Ba6 S8 Zr1 (Fm3̄m, #225), at 600 K; r²SCAN+rVV10; frequency below which heat is carried in 100 nm grains (50%): 40 cm-1; frequency below which heat is carried in 100 nm grains (90%): 102 cm-1
Mg2NiO3 (Immm), at 300 K; r²SCAN+U; frequency below which heat is carried in 100 nm grains (50%): 174 cm-1; frequency below which heat is carried in 100 nm grains (90%): 400 cm-1
AgBS2 (R3c), at 300 K; r²SCAN; frequency below which heat is carried in 100 nm grains (90%): 103 cm-1
Cl1 In1 O1 (Pmmn, #59), at 300 K; r²SCAN+rVV10; frequency below which heat is carried in 100 nm grains (50%): 89 cm-1; frequency below which heat is carried in 100 nm grains (90%): 351 cm-1
In1 Mg2 O6 Sb1 (R3, #146), at 300 K; r²SCAN; frequency below which heat is carried in 100 nm grains (50%): 94 cm-1; frequency below which heat is carried in 100 nm grains (90%): 187 cm-1
Au3 Sb4 Y3 (I4̄3d, #220), at 300 K; r²SCAN; frequency below which heat is carried in 100 nm grains (50%): 32 cm-1; frequency below which heat is carried in 100 nm grains (90%): 99 cm-1
Br4 Cs2 I2 Pd1 (I4/mmm, #139), at 300 K; r²SCAN+rVV10; frequency below which heat is carried in 100 nm grains (50%): 28 cm-1; frequency below which heat is carried in 100 nm grains (90%): 57 cm-1
Cr12 Ga2 S24 Zn3 (I4̄m2, #119), at 300 K; r²SCAN; frequency below which heat is carried in 100 nm grains (50%): 74 cm-1; frequency below which heat is carried in 100 nm grains (90%): 158 cm-1